Bi₄Ta₂O₁₁ (space group P-1), at 300 K / r2SCAN / lattice thermal conductivity (a): 1.4 W/(m K) / lattice thermal conductivity (b): 1.9 W/(m K) / lattice thermal conductivity (c): 1.3 W/(m K)
Ca₇NiIr₂O₁₂ (space group R32) / r2SCAN+U / formation energy: -2.47 eV per atom
LaAuSb (space group P6₃/mmc) / r2SCAN+rVV10 / permittivity at 633 nm (ε1): 9.1 / permittivity at 633 nm (ε2): 21
SnAsSe₃ (space group P6₃mc), Sn-119 Mossbauer data / r2SCAN+rVV10 / isomer shift against CaSnO3 or SnO2 (Sn): 2.59 mm/s / quadrupole splitting (Sn): 0.04 mm/s / field gradient Vzz (Sn): -0.48 ×10²¹ V/m² / field gradient's asymmetry (Sn): 0.00
Sc4C2BiSb (space group P-6m2) / r2SCAN / elastic constant (C11): 192 GPa / elastic constant (C12): 68.5 GPa / elastic constant (C13): 52.2 GPa / elastic constant (C33): 183 GPa / elastic constant (C44): 48.7 GPa
YZrCu₂ (space group P4/mmm) / r2SCAN / mean Bader charge (Y): 1.50 e / mean Bader charge (Zr): 1.33 e / mean Bader charge (Cu): -1.41 e
SrCuMgF₆ (space group C2/c) / r2SCAN+U / other spins edge below the valence band top: 0.54 eV / other spins edge above the conduction band bottom: 2.75 eV
MgAu3Ga (space group Pmmn) / r2SCAN / width of hyperbolic range: 0.00 eV / mean interband ε2 from 800 to 2500 nm: 32
Ni₃Pt (space group P6₃/mmc) / r2SCAN / magnetic moment: 0.71 μB per atom; vs observed: Ni0.75Pt0.25 (alloy): saturation moment per atom = 0.44 μB
Mg₂CuGa₂ (space group C2/m) / r2SCAN / interband ε2 (3 eV): 16 / interband ε2 (5 eV): 3.4
ordered CaSe₀.₅S₀.₅ (space group R-3m) / r2SCAN / electron Frohlich coupling: 1.48 / electron polaron binding: 57 meV / electron polaron mass: 0.56 m_e / hole Frohlich coupling: 1.77 / hole polaron binding: 69 meV / hole polaron mass: 0.99 m_e
Ta3W6NbNi2 (space group Immm) / PET-OMat-S (machine-learned potential) / formation energy: 0.07 eV per atom
Al₃Sc (111)/TiSi₂ (010) (C49 structure) stack / r2SCAN+rVV10 / work of separation: 2.47 J/m² / work of adhesion (at most twice the metal's surface energy): 2.47 J/m² / contact angle: 50 degrees / spacing: 1.52 Å
Ca4ScHf3As8 (space group R-3m) / r2SCAN / states at the Fermi level per eV per atom of its element (Ca 3d): 0.080 / states at the Fermi level per eV per atom of its element (Sc 3d): 0.086 / states at the Fermi level per eV per atom of its element (Hf 5d): 0.096 / states at the Fermi level per eV per atom of its element (As 4s): 0.002 / states at the Fermi level per eV per atom of its element (As 4p): 0.25
ordered Hf₀.₂₅Zr₀.₇₅O₂ (space group P1), Hf-site Nb / HSE06 / zero phonon line (hole capture at charge 0): 3.69 eV / relaxation energy (hole capture at charge 0): 0.94 eV / mean phonon energy (hole capture at charge 0): 75 meV / lower bound on the Huang Rhys factor (hole capture at charge 0): 12.4 / classical barrier to nonradiative capture (hole capture at charge 0): 2.03 eV / emission peak if radiative (hole capture at charge 0): 2.75 eV
SrY₂Sn₉ (space group P4/mmm) / r2SCAN / calculated band gap with spin-orbit coupling: 0.00 eV